Crystal  Space group  Method  Remark  Result
VW4GeSi9  I4mm  MACE-MPA-0 (machine-learned potential)  -  volume of the conventional unit cell (30 atoms) 407.6 Å³
Zr3B4Bi2  P-6m2  r²SCAN  -  conventional cell volume (9 atoms) 150.3 Å³
4H diamond (C)  -  GFN1-xTB (tight binding)  -  unit cell volume 44.58 Å³; number of atoms in the cell 8; volume per atom 5.573 Å³
α-CsPbI3  -  r²SCAN+rVV10  -  unit-cell volume (5 atoms) 249.0 Å³; volume per atom 49.79 Å³
CsVF6  R-3  r²SCAN  -  cell volume V (hexagonal axes, Z = 3) 407.0 Å³
CoPtNi2Si4  Pm  PW91  -  cell volume V (Z = 1) 104.1 Å³; volume per atom 13.02 Å³
IrSbTe  P213  r²SCAN+rVV10  -  cell volume V (Z = 4) 265.1 Å³
AgRu  R-3m  MS2  -  volume of the unit cell (hexagonal axes, Z = 3) 89.12 Å³
FeN  I4/mmm  LDA  -  conventional cell volume (4 atoms) 31.32 Å³; volume per atom 7.831 Å³
Y3TiO6  P1  r²SCAN+U  -  unit-cell volume 135.0 Å³; number of formula units Z 1
Mn2VGe  Fm-3m  r²SCAN  -  volume of the conventional unit cell (16 atoms) 223.0 Å³
Cd2ZnS2Se  Imm2  PET-OMat-S (machine-learned potential)  -  unit cell volume (Z = 2) 302.5 Å³
GaAl3N3As  Cm  HSE  -  unit cell volume (Z = 2) 212.1 Å³
MnPdTeO6  P312  r²SCAN+U  -  cell volume 101.9 Å³; number of formula units Z 1
BaSr2Pb3S6  C2/m  r²SCAN  -  unit-cell volume (Z = 2) 675.8 Å³; volume per atom 28.16 Å³
TaSbS5  I4mm  GGA-PBEsol  -  unit cell volume (14 atoms) 460.8 Å³
LaPdSi  P4/nmm  r²SCAN  -  cell volume V (Z = 2) 131.7 Å³
Zr3S2  P6_3/mmc  r²SCAN  -  cell volume V (Z = 2) 194.1 Å³
RbPdGa4Ge2  P4/mmm  r²SCAN+rVV10  -  conventional cell volume (Z = 1) 160.9 Å³
Ti3Ir3Ge2Si  P3  MACE-MPA-0 (machine-learned potential)  doubtful  unit-cell volume (Z = 1) 136.5 Å³
TiPdCuGa  F-43m  r²SCAN  -  volume of the unit cell (16 atoms) 226.5 Å³
TaO(AsO4)  P4/n  GGA-PBEsol  -  cell volume (Z = 2) 174.2 Å³
SnSi2CGe2  P3m1  optB86b-vdW  -  conventional cell volume (6 atoms) 109.7 Å³
Fe2CoPt  Pmmm  PET-OMat-S (machine-learned potential)  doubtful: it relaxed to a cell whose proportions differ from the given one's by over 8%  volume of the unit cell 50.99 Å³; number of formula units Z 1